Task: estimate the r2SCAN result for tetragonal NbYO4 (I41/a, #88).
Answer: electron effective mass in the ab plane 2.1 m₀ and me*[001] 28 m₀